Computed values

Ba2LaN2Cl (Pc) by r2SCAN+rVV10 -> static k value 30.0
AlPS4 (I-4) by PBEsol -> static k value 7.9
Mg4SeTe3 (P3m1), -0.5% biaxial strain in the (0001) plane by LDA -> static k value 7.8
MgCd2SeTe2 (Cm), +1.5% uniaxial deformation along [010] by PBEsol (remark: doubtful) -> static k value 10.3
Hg3Te2Br2 (I2_13) by r2SCAN+rVV10 -> static k value 18.5
TiSi2O6 (C2) by PBEsol -> static k value 5.6
Na3Al(PO4)2 (R3) by PBEsol -> static k value 8.7
Tl2SiSe3 (P-1) by r2SCAN+rVV10 -> static k value 19.4
B6P (R-3m), +1% [0001] uniaxial strain, lateral dimensions fixed by PBE -> static k value 7.8
antifluorite K2Te, [001]–[110] shear strain: +1.8% by PBE -> static k value 6.3
ordered Sc0.5In0.5N (P3m1) by PBEsol -> static k value 13.0
Cu2GaInO4 (P-3m1) by PBEsol (remark: doubtful) -> static k value 10.1